At the r²SCAN+rVV10 level, Pt(SO4)2 (C2/m) shows a formation energy per atom of -1.07 eV atom⁻¹. At the r2SCAN level, K2AgPdF6 (Fm-3m) shows a Curie temperature T_C of 378 K, a T_ord (mean field) of 459 K, a Weiss temperature θ_W of 459 K and a magnon energy bandwidth of 297 meV. According to r²SCAN+rVV10 shifted to the HSE06 gap, Rb2PdTe2 (Immm) has a refractive index in the long-wavelength limit of 2.58, an ε_inf of 6.64, a refractive index at a wavelength of 589 nm of 3.39, a long-wavelength Δn of 0.934, a birefringence at a wavelength of 589 nm of 2.207 and a direct optical absorption onset E_onset at 1 μm⁻¹ of 2.19 eV. At the r²SCAN+D3(BJ) level, a free-standing 2D crystal of InSb2Se (double layer, interlayer rotation 180°, Sb at the Se top site) (remark: doubtful) shows a work function Φ of 5.32 eV. According to r²SCAN with HSE06 band edges, the As_i defect in BaMg5As4 (P-3m1) (remark: further charges may be stable) has a (+/-) charge transition level above the VBM of 0.72 eV and a (+/-) charge transition level below the CBM of 0.66 eV. At the r²SCAN+rVV10 level, a (012)-oriented surface of Cs2CdGeTe4 (Pca21) shows a surface energy of 0.29 J m-2. At the r²SCAN+rVV10 level, Co(0001) bonded to ruthenium diboride-structured RuB2(110) shows a film–substrate separation of 1.64 Å. At the r2SCAN level, Y6PtAs2Se3 (C2/m) shows a free-carrier plasma energy without interband screening of 2.51 eV, a lowest of the three principal unscreened plasma energies of 1.86 eV, a lowest plasmon energy of 15.94 eV, a fraction of incident sunlight absorbed by an opaque specimen of 60 %, a VLT (10 nm film) of 63 % and a hyperbolic spectral bandwidth Δ(ħω) of 0.00 eV. According to HSE06, FrCuGaF6 (Imma) has a largest unsigned sphere-projected magnetic moment among copper sites of 0.83 μ_B. According to r²SCAN shifted to the HSE06 gap, K2BaCd2H8 (R-3m) has a direct optical absorption onset E_onset at 1 μm⁻¹ of 4.60 eV, a theoretical E_onset − E_g of 0.19 eV, a direct optical absorption onset E_onset at 10 μm⁻¹ of 4.66 eV, an α at 589 nm (direct transitions only) of 0.00 per μm and an ideal PCE at 0.5 μm absorber thickness (direct transitions only) of 0.0 %. According to mBEEF, Lu2CN2O2 (P63/mmc) has a harmonic mean of the directional hole effective masses of 2.657 mₑ. At the r²SCAN+rVV10 level, a random substitutional alloy of Pb0.233La0.767Se (Fm-3m) shows a ⟨d_NN(Pb–Se)⟩ of 3.06 Å and a ⟨d_NN(La–Se)⟩ of 3.06 Å. According to r²SCAN+rVV10, Ag3Cd (I4/mmm) has a bulk modulus B_0 of 105 GPa. At the r2SCAN level, La2Pd2Ga3 (C2/m) (remark: metallic, and in good metals electrons carry most of the heat) shows a Pugh's ductility index (B/G) of 3.18, a longitudinal wave velocity of 3.85 km/s, a transverse wave speed c_T of 1.81 km/s, a mean sound speed of 2.04 km/s, a θ_Debye of 221 K and a κ_ph,min of 0.55 W m⁻¹ K⁻¹. At the r²SCAN+rVV10 level, monolayer WSe2 on ZrSiTe shows a work of adhesion W_adh for rigid separation of 0.292 J m-2, a vertical separation d_z at the interface of 3.59 Å, a WF of the contact of 4.91 eV and a vacuum-level shift ΔE_vac upon sheet adsorption of -0.00168 eV. At the r2SCAN level, Nb2Au (I4/mmm) shows a Nb 4d electron count per atom (filled states) of 4.3, a normalized first moment of the occupied Nb 4d projected density of states about E_F of -1.93 eV, an Au 5d electron count per atom (filled states) of 9.5 and a normalized first moment of the occupied Au 5d projected density of states about E_F of -5.34 eV. At the vdW-DF2 level, monoclinic MoO2 (P21/c) shows a net magnetic moment μ of 0.00 μB per atom. According to r2SCAN, Y2IrAl4Ge2 (I4/mmm) has an interband part of Im ε(ω) at a photon energy of 3 eV of 15 and an interband part of Im ε(ω) at a photon energy of 5 eV of 13. According to HSE06+D3, IrPTe (Pbca) has a formation energy per atom of -0.72 eV atom⁻¹. At the r2SCAN level, MgAs2 (I4122) (temperature: 300, grain: 1) shows a lattice thermal conductivity κ_L in the c direction at room temperature from the phonon BTE with the r2SCAN functional of 9.17 W m⁻¹ K⁻¹. At the r²SCAN+rVV10 level, C9H22ClNO6 (P-1) shows a formation energy per atom of -0.47 eV atom⁻¹. At the r²SCAN+rVV10 level, Cs4AsF (C2/c) shows a hole effective mass at 17 degrees from the crystallographic a direction of 2.4 mₑ, a valence-band hole effective mass at an angle of 17° to the reciprocal axis c* of 2.7 mₑ and a hole mass along the b-axis of 9.2 mₑ. According to LDA, CdGa2Se4 (P-42m) (in the unit cell of ZnGa2Se4) has a lowest ω_opt(Γ) (< 0 if imaginary) of 57.81 cm^-1. At the r2SCAN level, Zr6Zn23B (Fm-3m) shows a Bader volume averaged over Zr sites of 15.1 Å3, a Bader volume averaged over Zn sites of 15.0 Å3 and a Bader volume averaged over B sites of 16.1 Å3. At the r2SCAN level, wurtzite-derived ZnSiN2 shows an average linear thermal expansion coefficient at room temperature of 4.2 ppm/K, a mean α_L (300–1000 K) of 5.8 ppm/K, a full-QHA average linear expansion coefficient α at room temperature of 4.3 ppm/K, a thermodynamic Gruneisen parameter (300 K) of 1.04, a thermal pressure coefficient at room temperature of 2.7 MPa/K and a ZPE-induced relative change in equilibrium volume of 0.76 % of volume. At the PBEsol level, Nb3IrRu2 (P4/mmm) shows a lowest ω_opt(Γ) (< 0 if imaginary) of 62.15 cm^-1. According to r²SCAN+rVV10, C11H8ClN3O (P-1) has a theoretical bandgap of 2.63 eV. According to r2SCAN, Ti3MnIr2 (P4/mmm) has a net magnetic moment μ of 0.00 μB per atom. According to r2SCAN, La2CoAgGa (P21/m) has a mean net atomic charge of La from Bader analysis of 1.27 e, a mean net atomic charge of Co from Bader analysis of -0.85 e, a mean net atomic charge of Ag from Bader analysis of -1.11 e and a mean net atomic charge of Ga from Bader analysis of -0.59 e. According to r²SCAN+U and HSE06, Ca2SnVO6 (P21/c) has an ε_inf of 4.46, a lattice contribution to the permittivity ε_latt of 20.0, a refractive index n of 2.11, a birefringence δ of 0.051, a normal-incidence reflectivity from ε_∞ of 0.128 and an electronic polarizability of 14.8 Å³ per formula unit. At the PBEsol level, B7N4P3 (I-4m2) shows a θ_D from elastic constants of 1358 K. According to r2SCAN, CsMgScF6 (Imma) has an elastic constant C44 of 30.6 GPa, an elastic constant C55 of 36.8 GPa and an elastic constant C66 of 30.2 GPa.